Computed values

Within r2SCAN, MgIr4Ge6 (I-42m, No. 121) is found to have a ħω_p (intraband, unscreened) of 3.11 eV, a lowest of the three principal unscreened plasma energies of 1.61 eV, a ħω of the lowest plasmon of 19.93 eV, a total solar absorptance of an opaque surface of 56 %, a visible light transmission (VLT) through a 10 nm film of 34 % and a width of the hyperbolic region of 0.00 eV.